In2SbBi [R3m] was studied in PET-MAD-S 1.6 (machine-learned potential), where its unit-cell volume (hexagonal axes) equals 439.1 Å³ and its number of atoms in the cell equals 12.
Within DFT-r2SCAN, AlAu3Sr2 [Pmm2] is found to have a volume of the conventional unit cell of 153.3 Å³, a number of formula units Z of 1 and a volume per atom of 25.55 Å³.
Pt2WTiSi2 [P21/m] was studied in PET-OMat-S (machine-learned potential), where its cell volume (12 atoms) equals 177.6 Å³.
Within DFT-r2SCAN, NiGaAl [F-43m] is found to have a unit cell volume (Z = 4) of 177.7 Å³.
Ga5SbP6 [P3m1] was studied in DFT-PBEsol, where its cell volume V equals 257.4 Å³ and its number of formula units Z equals 1.
face-centered cubic gold was studied in PET-OMAD-S (machine-learned potential), where its conventional cell volume (4 atoms) equals 67.75 Å³.
Mn2FeNi [P4/mmm] was studied in MACE-MPA-0 (machine-learned potential), where its cell volume equals 96.14 Å³ and its number of formula units Z equals 2.
Ti6IrBi [Pm-3] was studied in DFT-r2SCAN, where its volume of the conventional unit cell equals 135.3 Å³, its number of atoms in the cell equals 8 and its volume per atom equals 16.91 Å³.